DFT results

Formula, Symmetry, Method, Result
Ba2AuS, Pmmn, r²SCAN+rVV10, lightness (L*) 37; CIE 1976 a* coordinate 8; b* -13; CIELAB chroma C* 15
NbCoRhPd, Pmmm, r2SCAN meta-GGA, plasma energy 3.52 eV; square root of the mean-square Fermi velocity 3.96 ×10⁵ m/s; interconnect figure of merit ρλ 19.5 ×10⁻¹⁶ Ω m²; minimum unscreened plasma frequency 2.61 eV; highest plasma frequency ωp in any direction 4.00 eV; ρλ product along the best axis 14.0 ×10⁻¹⁶ Ω m²